First-principles data

* orthorhombic VF<sub>5</sub> (Pnma): r2SCAN+rVV10 electrons per atom (filled shells, V 3d) 2.6, band centre from the valence band top (filled shells, V 3d) -3.43 eV, electrons per atom (filled shells, F 2p) 5.4, band centre from the valence band top (filled shells, F 2p) -1.86 eV
* tetragonal Ba<sub>2</sub>ScO<sub>3</sub>Br (P4/nmm): DFT-r2SCAN electrons per atom (filled shells, Br 4p) 5.7, band centre from the valence band top (filled shells, Br 4p) -1.91 eV
* monoclinic Mn<sub>4</sub>CoNi<sub>3</sub>Ge<sub>4</sub> (Pm): DFT-r2SCAN electrons per atom (filled shells, Ge 4s) 1.5, band centre from the Fermi level (filled shells, Ge 4s) -9.83 eV, electrons per atom (filled shells, Ge 4p) 3.4, band centre from the Fermi level (filled shells, Ge 4p) -4.15 eV
* rhombohedral SrLaTe<sub>2</sub> (R-3m): r2SCAN+rVV10 electrons per atom (filled shells, La 5d) 2.2, electrons per atom (filled shells, La 4f) 0.2, band centre from the Fermi level (filled shells, La 4f) -2.44 eV, electrons per atom (filled shells, Te 5s) 1.7, band centre from the Fermi level (filled shells, Te 5s) -12.17 eV, electrons per atom (filled shells, Te 5p) 4.9
* monoclinic Ta<sub>4</sub>Nb<sub>2</sub>Ge<sub>3</sub>C<sub>3</sub> (C2/c): DFT-r2SCAN electrons per atom (filled shells, Ta 5d) 3.9, band centre from the Fermi level (filled shells, Ta 5d) -3.72 eV, electrons per atom (filled shells, Nb 4d) 4.2, band centre from the Fermi level (filled shells, Nb 4d) -3.47 eV, electrons per atom (filled shells, Ge 4s) 1.4, band centre from the Fermi level (filled shells, Ge 4s) -9.21 eV
* trigonal CsKThF<sub>6</sub> (P-31c): DFT-r2SCAN electrons per atom (filled shells, Th 5f) 0.6, band centre from the valence band top (filled shells, Th 5f) -0.83 eV, electrons per atom (filled shells, F 2p) 5.6, band centre from the valence band top (filled shells, F 2p) -0.92 eV
* monoclinic Ba<sub>3</sub>PaV<sub>2</sub>O<sub>9</sub> (Cm): r2SCAN+U electrons per atom (filled shells, V 3d) 3.0, band centre from the valence band top (filled shells, V 3d) -3.05 eV, electrons per atom (filled shells, O 2p) 4.9, band centre from the valence band top (filled shells, O 2p) -3.64 eV
* monoclinic Ra<sub>2</sub>LaMoO<sub>6</sub> (C2/m): r2SCAN+U electrons per atom (filled shells, La 5d) 1.4, band centre from the valence band top (filled shells, La 5d) -3.90 eV, electrons per atom (filled shells, La 4f) 0.3, band centre from the valence band top (filled shells, La 4f) -2.81 eV, electrons per atom (filled shells, Mo 4d) 3.5, band centre from the valence band top (filled shells, Mo 4d) -4.68 eV